| compound | symmetry | case | functional | remark | result |
|---|---|---|---|---|---|
| Sr$_3$Ta$_6$Si$_4$O$_{26}$ | P$\bar{6}$2m, No. 189 | - | r2SCAN shifted to the HSE06 gap | - | long-wavelength refractive index 1.89; clamped-ion dielectric permittivity ε(∞) 3.58; n at 589 nm 1.93; long-wavelength refractive-index anisotropy 0.100; birefringence Δn at 589 nm 0.115; reciprocal dispersive power 33 |
| InVTe2O8 | P21/c | - | HSE06 | - | calculated minimum direct band gap 4.10 eV; calculated band gap with SOC 4.08 eV; calculated minimum direct band gap with spin-orbit coupling 4.09 eV |
| Sc$_3$Cu$_2$Al$_7$ | R$\bar{3}$m, No. 166 | - | r2SCAN | metallic, and in good metals electrons carry most of the heat | K/G 1.35; longitudinal elastic wave velocity (v$_l$) 7.39 km/s; transverse acoustic velocity 4.52 km/s; average speed of sound 4.99 km/s; T$_{Debye}$ 580 K; minimal lattice thermal conductivity (k$_{min}$) 1.4 W/mK |
| KBa$_2$IrO$_4$ | I4/mmm, No. 139 | - | r2SCAN | - | average spin moment per Ir atom including induced moments 1.97 μB |
| MgFeVMo$_3$O$_{14}$ | P2$_1$, No. 4 | - | r2SCAN+U | - | B$_0$ 59 GPa |
| MnAmS$_3$ | Pnma, No. 62 | - | HSE06 | - | calculated spin-resolved band gap (one channel) 1.59 eV |
| AgMg$_2$AlTe$_4$ | I$\bar{4}$2m, No. 121 | neutral V$_\text{Al}$ center, Al-rich limit | r2SCAN+rVV10 | - | formation energy of the unrelaxed defect 4.25 eV; total magnetic moment change ΔM 1 μB |
| RuGe$_2$ | Pnnm, No. 58 | lattice parameters set to PtGe$_2$ values | PBEsol+DMFT | - | largest persistent d-electron local moment in the paramagnet 0.000 μB; maximum equal-time d-shell moment 1.409 μB; quasiparticle mass enhancement factor m*/m$_b$ 1.025 |
| CaGa$_2$Al$_2$ | I4/mmm, No. 139 | - | r2SCAN | - | volume-specific absorption cross-section σ$_{abs}$/V of a small sphere in H₂O (400–700 nm) 9.2 μm²/μm³; volume-specific absorption cross-section σ$_{abs}$/V of a small sphere in H₂O (700–1350 nm) 5.9 μm²/μm³ |
| Cs$_2$LiNd(BO$_3$)$_2$ | Pbcm, No. 57 | - | r2SCAN | - | per-atom electron population of the occupied O(2p) states 5.0; occupied O 2p band centre relative to the VBM -2.03 eV |
| Ni$_8$AgCu$_3$Sn$_4$ | P4/mmm, No. 123 | As$_\text{Sn}$ center (next to 4 Ag, 2 Cu and 8 Ni), on 1 of 8 sublattice sites | LDA | - | N(E) within ~0.4 eV of E$_F$ 0.591 states/eV per atom |
| BaGe$_2$P$_2$ | P4$_2$mc, No. 105 | n-type carriers | HSE06+SOC | - | maximum PF/τ at 300 K with a Seebeck coefficient of at least 100 μV/K in magnitude 13 ×10¹⁰ W/(m K² s) |
| ordered Sr$_{0.25}$Ca$_{0.75}$Au | P4/mmm, No. 123 | - | r2SCAN | - | intensity reflection coefficient at 450 nm 40 %; intensity reflection coefficient at 550 nm 34 %; intensity reflection coefficient at 633 nm 59 %; intensity reflection coefficient at 650 nm 63 % |
| KHgRuBr$_6$ | P312, No. 149 | - | r2SCAN+rVV10 | - | ΔH$_f$ -0.76 eV atom⁻¹ |
| ZnVO$_3$ | P$\bar{1}$, No. 2 | - | r2SCAN+U | - | mean Bader atomic volume of zinc 10.5 Å^3; mean Bader atomic volume of vanadium 7.8 Å^3; mean Bader atomic volume of oxygen 16.2 Å^3 |
| BaTi$_2$F$_{10}$ | C2/c, No. 15 | Y$_\text{Ba}$ center, defect formation energy minimized over growth conditions | r2SCAN with HSE06 band edges | further charges may be stable | charge-state +1 formation energy (E$_F$ at the VB maximum) -3.78 eV |
| GeV$_3$OS$_4$ | P$\bar{1}$, No. 2 | - | r2SCAN+rVV10 | - | crystal density 4.15 g/cm³; E$_{hull}$ (compound itself excluded from the hull) 84 meV atom⁻¹; cohesive energy E$_c$ 5.06 eV atom⁻¹; density of states at the Fermi level 0.13 per eV per atom |
| MnIrPtAl | I$\bar{4}$m2, No. 119 | - | r2SCAN | metallic, and in good metals electrons carry most of the heat | K/G 2.27; longitudinal elastic wave velocity (v$_l$) 4.99 km/s; transverse acoustic velocity 2.63 km/s; average speed of sound 2.94 km/s; T$_{Debye}$ 362 K; minimal lattice thermal conductivity (k$_{min}$) 0.98 W/mK |
| AlInGa4P4Sb2 | C2 | - | PET-OMat-S (machine-learned potential) | - | ΔH$_f$ -0.26 eV atom⁻¹ |
| RhIr$_2$Pt | Pmm2, No. 25 | - | r2SCAN | - | intensity reflection coefficient at 450 nm 76 %; intensity reflection coefficient at 550 nm 77 %; intensity reflection coefficient at 633 nm 79 %; intensity reflection coefficient at 650 nm 80 % |
| C20H32CoN6O12 | P-1 | - | HSE06 | - | calculated minimum direct band gap 2.84 eV |
| Sc3C2 | R-3c | - | r2SCAN | - | net spin moment 0.15 μ_B/atom |
| CsCuAs | C2/m, No. 12 | -1.5% biaxial strain parallel to (100) | r2SCAN | - | N(E) within ~0.2 eV of E$_F$ 0.617 states/eV per atom |
| BaNiSn$_2$Ge | I4mm, No. 107 | - | HSE06 | - | calculated electronic band gap 0.00 eV |
| C$_{11}$H$_9$CuIN$_3$O | P$\bar{1}$, No. 2 | holes in the valence band | r2SCAN+SOC | The undoped crystal's own electrons and holes change the coefficient by 10 μV/K or more up to 10¹⁹ per cm³ at 900 K, and the second set's often at heavier doping and lower temperature too. Those values, of which some even have their sign reversed, hang on the gap, and on giving electrons and holes the same relaxation time. r2SCAN usually makes a gap too narrow. HSE06 gives these bands a gap of 2.62 eV; The holes are so heavy that they may hop rather than move in bands, which the calculation assumes | Seebeck coefficient α for a doping density of 1e+18/cm³ at 900 K -798 uV/K; Seebeck coefficient α for a doping density of 1e+20/cm³ at 900 K 352 uV/K |
| BaSO$_4$ | Pnma, No. 62 | holes in the valence band | r2SCAN+SOC | The holes are so heavy that they may hop rather than move in bands, which the calculation assumes | peak thermoelectric power factor per relaxation time at 300 K 8.6 ×10¹⁰ W/(m K² s); peak thermoelectric power factor per relaxation time at 600 K 11 ×10¹⁰ W/(m K² s); peak thermoelectric power factor per relaxation time at 900 K 11 ×10¹⁰ W/(m K² s) |
| RbK2RuO4 | I-4 | - | HSE06 | - | maximum magnitude of the atomic-sphere moment μ(Ru) 0.50 μB |
| BaGa2Sn2 | I4/mmm | 119Sn Mössbauer spectrum | r2SCAN | - | Sn isomer shift relative to CaSnO$_3$ or SnO$_2$ 2.41 mm/s; Sn Mössbauer ΔE$_Q$ 1.44 mm/s; electric field gradient V$_{zz}$ at Sn -17.3 ×10²¹ V/m²; quadrupole asymmetry parameter for tin 0.00 |
| BaPt$_2$In | R$\bar{3}$m, No. 166 | - | r2SCAN | - | shortest Pt–In distance 2.73 Å; shortest Ba–Pt distance 3.23 Å |
| Y3Rh8Pd | R3m | - | r2SCAN | - | Y 4d partial density of states at the Fermi level per eV per Y atom 0.23; Rh 4d partial density of states at the Fermi level per eV per Rh atom 1.05; Pd 4d partial density of states at the Fermi level per eV per Pd atom 0.84 |
| vertical BiTeI/WSi$_2$N$_4$ heterostructure of monolayers | - | - | r2SCAN+rVV10 | - | interlayer adhesion energy 14.3 meV/Å²; d$_{interlayer}$ 3.51 Å; dipole-induced potential step at the interface 0.0834 eV |
| ordered Hf$_{0.5}$Zr$_{0.5}$SnS$_4$ | P2/m, No. 10 | - | r2SCAN+D3(BJ) | - | mean atomic volume 22.9 Å³/atom |